When sudburyite (PdSb) in P63/mmc is calculated with r2SCAN, the superconducting gap Δ is 0.15 meV, the relative variation of the superconducting energy gap Δ is 81 %, the London penetration depth λL is 36 nm, the coherence length in the superconducting state is 870 nm, the renormalized Sommerfeld coefficient γ0(1 + λep) is 3.1 mJ/(K² mol of formula units) and the N_↑(EF) + N_↓(EF) is 0.42 per eV per atom.
We ran r2SCAN on the tantalum germanide Ta5Ge3 in I4/mcm and found that its superconducting gap Δ is 0.11 meV, its London penetration depth λL is 59 nm, its coherence length in the superconducting state is 700 nm, its renormalized Sommerfeld coefficient γ0(1 + λep) is 10 mJ/(K² mol of formula units), its N_↑(EF) + N_↓(EF) is 0.37 per eV per atom and its plasma frequency is 4.0 eV.
We ran r2SCAN on PdTeI in P42/mmc and found that its superconducting gap Δ is 0.16 meV, its relative variation of the superconducting energy gap Δ is 110 %, its London penetration depth λL is 63 nm, its coherence length in the superconducting state is 680 nm, its renormalized Sommerfeld coefficient γ0(1 + λep) is 2.8 mJ/(K² mol of formula units) and its N_↑(EF) + N_↓(EF) is 0.25 per eV per atom.
When the hafnium titanium nitride HfTi7N8 in Fm-3m is calculated with r2SCAN, the superconducting gap Δ is 2.0 meV, the relative variation of the superconducting energy gap Δ is 35 %, the London penetration depth λL is 38 nm, the coherence length in the superconducting state is 38 nm, the renormalized Sommerfeld coefficient γ0(1 + λep) is 28 mJ/(K² mol of formula units) and the N_↑(EF) + N_↓(EF) is 0.41 per eV per atom.